Calculated properties

According to r²SCAN, rhombohedral W3Ta4 (#166) has a mean Bader basin volume (Ta) of 15.6 Å³ and a mean Bader basin volume (W) of 18.7 Å³.
At the HSE level, rhombohedral ZnYPO(0001) surface (#166) (Zn termination above P, from the bulk band edges) shows a surface ionization energy of 4.5 eV.